Computed values

| compound | symmetry | case | theory | result |
|---|---|---|---|---|
| cubic HfZr3O | #221 | (100) face, top layer HfZr, then Zr2O and, on the other side, top layer Zr2O, then HfZr | DFT (r2SCAN) | γ_avg 1.64 J/m²; mean tensile surface stress τ (in-plane average) 2.6 N/m |
| tetragonal La2MgCBi | #123 | - | r2SCAN+rVV10 | volume 25.2 Å³ per atom |
| orthorhombic Sr2MgTe3 | #62 | - | hybrid DFT (HSE06) | calculated band gap 2.43 eV |
| tetragonal Pt9Sn2Bi | #123 | - | DFT (r2SCAN) | ε_1 at 633 nm 16; imaginary permittivity ε″ at 633 nm 45 |